Computed values

At the DFT-r2SCAN level, VCr [Pm-3m] shows a 3d-projected electron count per V site in the occupied bands of 3.9, a vanadium 3d band centre (filled states only, Fermi level at zero) of -1.56 eV, a 3d-projected electron count per Cr site in the occupied bands of 5.2 and a chromium 3d band centre (filled states only, Fermi level at zero) of -1.59 eV.

At the DFT-r2SCAN level, Ni4IrSn [C2/m] shows a 5p-projected electron count per Sn site in the occupied bands of 3.0 and a tin 5p band centre (filled states only, Fermi level at zero) of -4.86 eV.

At the DFT-r2SCAN level, Zr₄CS [C2/m] shows a 4d-projected electron count per Zr site in the occupied bands of 3.0, a zirconium 4d band centre (filled states only, Fermi level at zero) of -2.07 eV, a 2p-projected electron count per C site in the occupied bands of 3.3, a carbon 2p band centre (filled states only, Fermi level at zero) of -3.33 eV, a 3p-projected electron count per S site in the occupied bands of 4.4 and a sulfur 3p band centre (filled states only, Fermi level at zero) of -5.82 eV.

According to DFT-r2SCAN, Y₃Pd₂ [R3̄] has a 4d-projected electron count per Y site in the occupied bands of 1.9, an yttrium 4d band centre (filled states only, Fermi level at zero) of -1.92 eV, a 4d-projected electron count per Pd site in the occupied bands of 9.3 and a palladium 4d band centre (filled states only, Fermi level at zero) of -3.62 eV.

At the r2SCAN+rVV10 level, Fr₂O (francium oxide) [R3̄m] shows a 2p-projected electron count per O site in the occupied bands of 5.4 and an occupied O 2p band center relative to the valence band maximum of -0.40 eV.

According to r2SCAN+U, CrSn(SO₄)₂ [C2/m] has a 3d-projected electron count per Cr site in the occupied bands of 4.3, an occupied Cr 3d band center relative to the valence band maximum of -1.88 eV, a 5s-projected electron count per Sn site in the occupied bands of 1.9, an occupied Sn 5s band center relative to the valence band maximum of -5.85 eV, a 5p-projected electron count per Sn site in the occupied bands of 0.7 and an occupied Sn 5p band center relative to the valence band maximum of -6.67 eV.

According to DFT-r2SCAN, SrYPd2Ga2 [P-3m1] has a 4d-projected electron count per Y site in the occupied bands of 2.0, an yttrium 4d band centre (filled states only, Fermi level at zero) of -2.63 eV, a 4d-projected electron count per Pd site in the occupied bands of 9.3, a palladium 4d band centre (filled states only, Fermi level at zero) of -3.25 eV, a 4s-projected electron count per Ga site in the occupied bands of 1.3 and a gallium 4s band centre (filled states only, Fermi level at zero) of -6.33 eV.

According to DFT-r2SCAN, ordered Zr₀.₂₅Ti₀.₇₅ [Pmm2] has a 4d-projected electron count per Zr site in the occupied bands of 3.3, a zirconium 4d band centre (filled states only, Fermi level at zero) of -1.72 eV, a 3d-projected electron count per Ti site in the occupied bands of 2.9 and a titanium 3d band centre (filled states only, Fermi level at zero) of -1.33 eV.